[PBEsol] CoNiBe2 in Fm-3m, compare: elements: PBEsol band gap = 0.00 eV
[PBEsol] Ba₂NiTaO₆ in R-3m, No. 166, compare: mixture: PBEsol band gap = 0.52 eV
[PBEsol] CaAlF₅ in Pnma, No. 62, compare: mixture: PBEsol band gap = 7.25 eV
[PBEsol] YAcPdSe2S in Cmcm, compare: mixture: PBEsol band gap = 0.43 eV